Calculations on Ga7P3As4 [R3m] with mBEEF (remark: doubtful: it includes the strain energy of another functional's geometry) yield an enthalpy of formation of -0.4 eV atom⁻¹.